Simulation summary

r²SCAN predicts that Y2MnPd3Si4 in P-4m2 has a unit-cell volume of 169.7 Å³ and a number of atoms in the cell of 10. r²SCAN gives Ga3ZrO6 in C2/m a volume of the unit cell (Z = 4) of 554.4 Å³ and a volume per atom of 13.86 Å³. r2SCAN+rVV10 predicts that Sr2CaZn in P4mm has a conventional cell volume (Z = 1) of 152.4 Å³. PET-MAD-S 1.6 (machine-learned potential) predicts that CaSiF6 in R-3 has a unit cell volume (hexagonal axes) of 320.5 Å³, a number of atoms in the cell of 24 and a volume per atom of 13.35 Å³. MS-PBEl gives Zn6S4SeTe in P3m1 a cell volume (Z = 1) of 262.6 Å³. PBEsol gives Mg2Hg2SeS3 in Fmm2 a cell volume of 792.3 Å³ and a number of formula units Z of 4. HSE06 predicts that Be2Ru in P63/mmc has a unit cell volume (12 atoms) of 111.9 Å³. r²SCAN predicts that Sr4Cu3Mn2O4Se4 in C222 has a unit cell volume (34 atoms) of 587.2 Å³.